Task: estimate the r2SCAN meta-GGA result for Y3C [R-3m].
Answer: E_form -0.28 eV/atom

Task: estimate the r2SCAN meta-GGA result for Ni3VS4 [P-43m, cubic].
Answer: plasma frequency 1.29 eV, Fermi velocity vF (rms) 2.06 ×10⁵ m/s, electrical resistivity times electron MFP 66.9 ×10⁻¹⁶ Ω m² and current spin polarization -77 %

Q: What does HSE06 hybrid DFT give for AgHg2I [R3m, rhombohedral]?
A: The calculated VBM–CBM gap is 0.59 eV.

Q: What does SCAN give for SrAs2Se3S [P1] (P1 order with 36% unlike pairs) (remark: doubtful: it includes the strain energy of another functional's geometry)?
A: The configurational energy relative to the ordered P1 structure containing 54% unlike pairs is 15.27 meV atom⁻¹.

Task: estimate the r2SCAN+U result for Co3O2F4 [P-1].
Answer: average Bader charge of Co 1.72 e, average Bader charge of O -1.06 e and average Bader charge of F -0.76 e

Task: estimate the r2SCAN meta-GGA result for Mg4Al3 [P6_3/m, hexagonal].
Answer: ⟨V_Bader⟩(Mg) 8.3 Å3 and ⟨V_Bader⟩(Al) 34.2 Å3

Q: What does r2SCAN meta-GGA give for Na3CuO2 [P4_2/mnm, tetragonal]?
A: The average volume per atom is 16.7 A^3/atom.

Task: estimate the r2SCAN meta-GGA result for MgHfRh2 [Fm-3m, cubic].
Answer: R(450 nm) 43 %, R(550 nm) 27 %, R(633 nm) 61 % and R(650 nm) 64 %